Simulation summary

Q: What does HSE06 give for HgSb₂Se₂Cl₂ in C2/m?
A: The computed 1L band gap is 1.35 eV.

Task: estimate the HSE06 result for Pd2SnO6 in C2/m.
Answer: computed 1L band gap 3.30 eV

Q: What does HSE06 give for LiVP2Se6 in C2?
A: The computed 1L band gap is 1.71 eV.

Q: What does HSE06 give for RhSeF in C2/m?
A: The computed 1L band gap is 2.42 eV.